Calculated properties

Task: estimate the r²SCAN result for Au1 Sr4 Zn1 (P4/mmm).
Answer: C11 45.1 GPa, C12 14.3 GPa, C13 12.1 GPa, C33 35.2 GPa, C44 10.6 GPa and C66 10.5 GPa

Q: What does r2SCAN+rVV10 give for C13H22SSi2 (P-1)?
A: The C45 is 0.6 GPa, the C46 is -0.6 GPa and the C56 is 0.7 GPa.

Q: What does r²SCAN give for Ge2 Nb1 (Fddd)?
A: The C44 is 85.4 GPa, the C55 is 109 GPa and the C66 is 110 GPa.

Q: What does r²SCAN give for elpasolite Rb2KHoF6 (Fm-3m)?
A: The C11 is 79.3 GPa, the C12 is 8.9 GPa and the C44 is 0.2 GPa.

Task: estimate the r²SCAN result for ZrNiAl-type ScRuSi.
Answer: C11 323 GPa, C12 109 GPa, C13 109 GPa, C33 240 GPa and C44 131 GPa

Q: What does r2SCAN+rVV10 give for F3 O1 Ta1 (Cmcm)?
A: The C11 is 49.9 GPa, the C12 is 6.9 GPa, the C13 is 9.9 GPa, the C22 is 265 GPa, the C23 is 189 GPa and the C33 is 275 GPa.

Task: estimate the r²SCAN result for Ge1 N2 Ti4 (Cmcm).
Answer: C11 325 GPa, C12 146 GPa, C13 137 GPa, C22 295 GPa, C23 143 GPa and C33 342 GPa

Task: estimate the r²SCAN result for Mo2 Rh1 V3 (P4/mmm).
Answer: C11 398 GPa, C12 180 GPa, C13 143 GPa, C33 423 GPa, C44 44.6 GPa and C66 62.1 GPa

Task: estimate the r²SCAN result for Co1 La1 Si2 (R-3m).
Answer: C11 231 GPa, C12 97.1 GPa, C13 67.3 GPa, C33 185 GPa, C44 75.1 GPa and C14 36.8 GPa

Task: estimate the r²SCAN result for YSc3Rh2 (Pmc21).
Answer: C11 107 GPa, C12 80.6 GPa, C13 74.5 GPa, C22 110 GPa, C23 64.5 GPa and C33 112 GPa

Q: What does r²SCAN give for Ag6 Ge1 Mg1 (P4/mmm)?
A: The C11 is 140 GPa, the C12 is 49.4 GPa, the C13 is 82.8 GPa, the C33 is 110 GPa, the C44 is 39.4 GPa and the C66 is 3.5 GPa.

Task: estimate the r2SCAN+rVV10 result for Ba2ErCl7 (P21/c).
Answer: C44 19.8 GPa, C55 17.1 GPa, C66 16.9 GPa, C15 -0.2 GPa, C25 -0.6 GPa and C35 1.2 GPa

Q: What does r²SCAN give for Ca3O2(AsO4) (Cmc21)?
A: The C11 is 139 GPa, the C12 is 35.3 GPa, the C13 is 56.4 GPa, the C22 is 107 GPa, the C23 is 55.6 GPa and the C33 is 145 GPa.

Q: What does r²SCAN give for Mg2In8Sn (P4/mmm)?
A: The C11 is 55.5 GPa, the C12 is 36.2 GPa, the C13 is 36.5 GPa, the C33 is 65.1 GPa, the C44 is 6.0 GPa and the C66 is 10.3 GPa.

Task: estimate the r²SCAN result for Au1 Hf1 Pd1 Pt1 (I-4m2).
Answer: C11 271 GPa, C12 175 GPa, C13 161 GPa, C33 304 GPa, C44 102 GPa and C66 116 GPa

Task: estimate the r²SCAN result for S8 V9 (P1).
Answer: C45 -0.1 GPa, C46 2.0 GPa and C56 0.0 GPa

Task: estimate the r²SCAN result for Ag1 F6 Pd1 (P-1).
Answer: C44 25.2 GPa, C55 20.6 GPa, C66 17.1 GPa, C14 12.3 GPa, C15 10.0 GPa and C16 -0.6 GPa

Task: estimate the r2SCAN+rVV10 result for Ge1 S7 Sb4 (P21/m).
Answer: C44 9.9 GPa, C55 14.2 GPa, C66 28.3 GPa, C15 -0.4 GPa, C25 -0.6 GPa and C35 0.3 GPa

Task: estimate the r2SCAN+rVV10 and r2SCAN result for Cd2 S1 Te1 (R3m).
Answer: C11 74.3 GPa, C12 38.8 GPa, C13 35.9 GPa, C33 81.6 GPa, C44 11.6 GPa and C14 -6.2 GPa

Task: estimate the r2SCAN+rVV10 result for La5 Sb3 (P63/mcm).
Answer: C11 107 GPa, C12 46.0 GPa, C13 28.6 GPa, C33 93.0 GPa and C44 28.9 GPa

Q: What does r2SCAN+rVV10 give for As1 La8 P3 Se4 (R-3m)?
A: The C11 is 131 GPa, the C12 is 40.2 GPa, the C13 is 57.4 GPa, the C33 is 110 GPa, the C44 is 61.1 GPa and the C14 is -23.8 GPa.

Q: What does r2SCAN+rVV10 give for C5H6N4 (P-1)?
A: The C11 is 27.0 GPa, the C12 is 11.8 GPa, the C13 is 7.6 GPa, the C22 is 17.9 GPa, the C23 is 6.9 GPa and the C33 is 53.5 GPa.

Q: What does r²SCAN give for Ba1 La2 N4 Ti1 (Cmcm)?
A: The C44 is 29.5 GPa, the C55 is 59.1 GPa and the C66 is 27.3 GPa.

Q: What does r²SCAN give for Ca2 Ge1 Ni4 P3 (P-4m2)?
A: The C11 is 196 GPa, the C12 is 67.5 GPa, the C13 is 98.6 GPa, the C33 is 199 GPa, the C44 is 71.1 GPa and the C66 is 47.3 GPa.

Q: What does r²SCAN give for CrPd5As (P4/mmm)?
A: The C11 is 218 GPa, the C12 is 139 GPa, the C13 is 126 GPa, the C33 is 224 GPa, the C44 is 66.8 GPa and the C66 is 80.0 GPa.

Q: What does r²SCAN give for Al4 Cu7 Zn1 (P-1)?
A: The C45 is 32.2 GPa, the C46 is 0.7 GPa and the C56 is -4.2 GPa.

Task: estimate the r²SCAN result for Cs1 Cu1 S3 Zr1 (Cmcm).
Answer: C44 19.1 GPa, C55 32.7 GPa and C66 19.3 GPa

Task: estimate the r2SCAN+rVV10 result for KNaSe (Pnma).
Answer: C11 43.4 GPa, C12 15.5 GPa, C13 13.4 GPa, C22 47.7 GPa, C23 21.6 GPa and C33 36.5 GPa

Q: What does r²SCAN give for Al3 Ba2 Ir2 (C2/m)?
A: The C44 is 70.5 GPa, the C55 is 27.8 GPa, the C66 is 24.4 GPa, the C15 is -7.3 GPa, the C25 is 8.1 GPa and the C35 is 20.7 GPa.

Q: What does r²SCAN give for Ga1 Ir4 Sc5 (P4/mmm)?
A: The C11 is 215 GPa, the C12 is 129 GPa, the C13 is 118 GPa, the C33 is 187 GPa, the C44 is 87.5 GPa and the C66 is 84.3 GPa.

Q: What does r2SCAN+rVV10 give for Bi2 S2 Te1 (R3m)?
A: The C11 is 88.8 GPa, the C12 is 24.6 GPa, the C13 is 19.4 GPa, the C33 is 36.1 GPa, the C44 is 16.8 GPa and the C14 is -8.4 GPa.

Q: What does r²SCAN give for Nb6 Pd1 Sn1 (Cmmm)?
A: The C44 is 51.5 GPa, the C55 is 89.9 GPa and the C66 is 85.2 GPa.